DFT results

According to r2SCAN, Cd2Os(CN)6 in P-31m (at 300 K) has a size of cubic forces relative to harmonic forces in per cent for classical thermal motion of 15. According to r²SCAN+rVV10, Sr3TeS2 in P-3m1 (at 600 K) has a size of cubic forces relative to harmonic forces in per cent for classical thermal motion of 27, a percent of heat-carrying phonon scattering due to four-phonon processes of 14 and a coherence contribution to lattice thermal conductivity in percent of 6. At the r²SCAN+rVV10 level, orthorhombic SnCdSbP in I212121 (at 300 K) shows a size of cubic forces relative to harmonic forces in per cent for classical thermal motion of 19, a percent of heat-carrying phonon scattering due to four-phonon processes of 16 and a coherence contribution to lattice thermal conductivity in percent of 1. According to r2SCAN, Zn3MnSe4 in I-42m (at 600 K) has a size of cubic forces relative to harmonic forces in per cent for classical thermal motion of 30, a percent of heat-carrying phonon scattering due to four-phonon processes of 27 and a coherence contribution to lattice thermal conductivity in percent of 4.